Simulation summary

DFT-HSE06 run on 3C-SiC in F-43m, Li on Si's site finished: E(2-/3-) - E_VBM = 2.20 eV, E_CBM - E(2-/3-) = 0.03 eV
DFT-HSE06 run on AgGaSiS₄ in I4̄, point defect N_S (remark: further charges may be stable) finished: E(0/1-) - E_VBM = 0.82 eV, E_CBM - E(0/1-) = 2.73 eV
DFT-HSE06 run on Rb₂Na₃ReO₆ in C2/m, point defect N_O, crystallographic position 8j, x/a = 0.22, y/b = 0.37, z/c = 0.7 finished: E(3+/2+) - E_VBM = 0.06 eV, E_CBM - E(3+/2+) = 3.48 eV, E(2+/1+) - E_VBM = 1.69 eV, E_CBM - E(2+/1+) = 1.85 eV, E(1+/0) - E_VBM = 2.09 eV, E_CBM - E(1+/0) = 1.45 eV
DFT-HSE06 run on Mg2SnGeP4 in I-4, Sn vacancy (remark: further charges may be stable) finished: E(2+/1+) - E_VBM = 0.73 eV, E_CBM - E(2+/1+) = 1.55 eV, E(1+/0) - E_VBM = 0.80 eV, E_CBM - E(1+/0) = 1.47 eV, E(0/2-) - E_VBM = 2.00 eV, E_CBM - E(0/2-) = 0.27 eV
DFT-HSE06 run on Ba2Si in Pnma, N on Si's site (remark: further charges may be stable) finished: E(1+/0) - E_VBM = 0.30 eV, E_CBM - E(1+/0) = 0.00 eV
r2SCAN with HSE06 band edges run on Li3SbO4 in P2/c, O vacancy, site 4g at 0.26 0.14 0.02 (remark: further charges may be stable) finished: E(2+/1+) - E_VBM = 2.31 eV, E_CBM - E(2+/1+) = 2.84 eV, E(1+/0) - E_VBM = 2.42 eV, E_CBM - E(1+/0) = 2.73 eV
r2SCAN with HSE06 band edges run on scheelite-type hafnium germanate, point defect F_O finished: E(1+/1-) - E_VBM = 4.62 eV, E_CBM - E(1+/1-) = 1.59 eV
DFT-HSE06 run on La₄Si₂O₇S₃ in I4₁/amd, vanadium on the La site, Wyckoff position 16h (0, 0.01, 0.34) finished: E(1+/0) - E_VBM = 0.36 eV, E_CBM - E(1+/0) = 3.39 eV, E(0/1-) - E_VBM = 1.39 eV, E_CBM - E(0/1-) = 2.35 eV
DFT-HSE06 run on HfSiO₄ (hafnium silicate) in I4₁/amd, B_Si-B_Si complex (remark: the host may rearrange around B_Si–B_Si(+1); a lower state of B_Si–B_Si(+1) may be missing) finished: E(1+/2-) - E_VBM = 1.62 eV, E_CBM - E(1+/2-) = 5.62 eV
DFT-HSE06 run on Sm2CoScO6 in P21/c, Mg on Sc's site (remark: further charges may be stable; 4f levels left out) finished: E(0/1-) - E_VBM = 0.94 eV, E_CBM - E(0/1-) = 3.36 eV
DFT-r2SCAN run on cubic yttrium oxide in Ia3̄, Hf_Y-Hf_Y complex finished: E(2+/1+) - E_VBM = 4.11 eV, E(1+/0) - E_VBM = 4.34 eV, E(0/1-) - E_VBM = 4.53 eV
DFT-HSE06 run on C in Fd-3m, Au on C's site finished: E(2+/1+) - E_VBM = 0.62 eV, E(1+/0) - E_VBM = 2.03 eV, E_CBM - E(1+/0) = 3.27 eV, E(0/1-) - E_VBM = 3.18 eV, E_CBM - E(0/1-) = 2.12 eV, E(1-/2-) - E_VBM = 4.65 eV
DFT-HSE06 run on Be₂Ge₂As₃P in C2, point defect O_As, Wyck. 4c, x/a = 0.25, y/b = 0.24, z/c = 0.22 finished: E(1+/0) - E_VBM = 0.02 eV, E_CBM - E(1+/0) = 1.31 eV, E(0/1-) - E_VBM = 0.65 eV, E_CBM - E(0/1-) = 0.68 eV, E(1-/2-) - E_VBM = 1.26 eV, E_CBM - E(1-/2-) = 0.07 eV
DFT-HSE06 run on Ag₂TeS₃ in Cc, point defect N_S, 4a position with (x, y, z) = (0.23, 0.23, 0.1) finished: E(2+/1+) - E_VBM = 0.24 eV, E_CBM - E(2+/1+) = 2.03 eV, E(1+/0) - E_VBM = 0.62 eV, E_CBM - E(1+/0) = 1.66 eV, E(0/1-) - E_VBM = 0.69 eV, E_CBM - E(0/1-) = 1.58 eV
DFT-HSE06 run on Ca₂GeSiN₄ in I4̄, point defect Sb_Ge finished: E(1+/1-) - E_VBM = 3.13 eV, E_CBM - E(1+/1-) = 1.88 eV
DFT-HSE06 run on orthorhombic LaScO3 in Pnma, interstitial O finished: E(1+/0) - E_VBM = 0.42 eV, E_CBM - E(1+/0) = 5.43 eV, E(0/2-) - E_VBM = 2.56 eV, E_CBM - E(0/2-) = 3.29 eV
DFT-HSE06 run on CaSc₂S₄ in Pnma, point defect Ca_Sc, Wyck. 4c, x/a = 0.06, y/b = 0.25, z/c = 0.39 (remark: further charges may be stable) finished: E(0/1-) - E_VBM = 0.03 eV, E_CBM - E(0/1-) = 2.24 eV
DD-RSH-CAM run on SiO₂ (silica) in C222₁, point defect F_O, Wyck. 8c, x/a = 0.16, y/b = 0.22, z/c = 0.95 finished: E(1+/0) - E_VBM = 7.52 eV, E_CBM - E(1+/0) = 3.50 eV, E(0/1-) - E_VBM = 7.96 eV, E_CBM - E(0/1-) = 3.06 eV
DFT-HSE06 run on Sr₂LaGaO₅ in Fmmm, point defect Hᵢ finished: E(1+/1-) - E_VBM = 3.39 eV, E_CBM - E(1+/1-) = 1.60 eV
r2SCAN with HSE06 band edges run on ZnP2S6 in C2/c, Dy on Zn's site (remark: 4f levels left out) finished: E(1+/0) - E_VBM = 1.59 eV, E_CBM - E(1+/0) = 1.45 eV, E(0/1-) - E_VBM = 1.78 eV, E_CBM - E(0/1-) = 1.26 eV
r2SCAN with HSE06 band edges run on AlF₃ (aluminum fluoride) in P4/nmm, point defect Alᵢ finished: E(0/1-) - E_VBM = 8.49 eV, E_CBM - E(0/1-) = 1.54 eV
r2SCAN with HSE06 band edges run on skutterudite cobalt triphosphide, point defect Se_P (remark: further charges may be stable) finished: E(1+/1-) - E_VBM = 0.12 eV, E_CBM - E(1+/1-) = 0.07 eV
DD-RSH-CAM run on BeSnAsP in I2₁2₁2₁, point defect V_As finished: E(1+/0) - E_VBM = 0.55 eV, E_CBM - E(1+/0) = 0.86 eV, E(0/1-) - E_VBM = 0.92 eV, E_CBM - E(0/1-) = 0.49 eV
r2SCAN with HSE06 band edges run on AgHg₂AlS₄ in I4̄2m, point defect V_Hg (remark: further charges may be stable) finished: E(1-/2-) - E_VBM = 0.66 eV, E_CBM - E(1-/2-) = 0.90 eV
DD-RSH-CAM run on gurimite (barium orthovanadate), point defect Hᵢ finished: E(1+/0) - E_VBM = 4.03 eV, E_CBM - E(1+/0) = 3.20 eV
DD-RSH-CAM run on GaPoBr in P2₁/c, point defect V_Po finished: E(2+/0) - E_VBM = 0.96 eV, E_CBM - E(2+/0) = 1.68 eV
DFT-HSE06 run on olivine-type Mg₂GeS₄, point defect S_Ge finished: E(2+/0) - E_VBM = 1.43 eV, E_CBM - E(2+/0) = 2.06 eV, E(0/1-) - E_VBM = 2.38 eV, E_CBM - E(0/1-) = 1.11 eV, E(1-/2-) - E_VBM = 2.51 eV, E_CBM - E(1-/2-) = 0.99 eV
r2SCAN with HSE06 band edges run on Cs₃ZnH₅ in I4/mcm, point defect V_H, Wyck. 4c, x/a = 0, y/b = 0, z/c = 0 (remark: further charges may be stable) finished: E(1+/0) - E_VBM = 2.38 eV, E_CBM - E(1+/0) = 1.33 eV
DFT-HSE06 run on beta-gallium oxide, F_O-S_O complex finished: E(3+/1+) - E_VBM = 1.25 eV, E_CBM - E(3+/1+) = 2.94 eV
DFT-HSE06 run on B1 barium oxide, point defect Y_Ba finished: E(1+/0) - E_VBM = 3.32 eV, E_CBM - E(1+/0) = 0.00 eV
DFT-HSE06 run on AgAlGe₂O₆ in C2/c, point defect V_Ge (remark: further charges may be stable) finished: E(1+/0) - E_VBM = 0.60 eV, E_CBM - E(1+/0) = 2.64 eV, E(0/1-) - E_VBM = 1.14 eV, E_CBM - E(0/1-) = 2.10 eV, E(1-/2-) - E_VBM = 1.17 eV, E_CBM - E(1-/2-) = 2.07 eV
DD-RSH-CAM run on scheelite calcium tungstate, point defect Hᵢ finished: E(1+/0) - E_VBM = 4.96 eV, E_CBM - E(1+/0) = 2.38 eV, E(0/1-) - E_VBM = 5.79 eV, E_CBM - E(0/1-) = 1.55 eV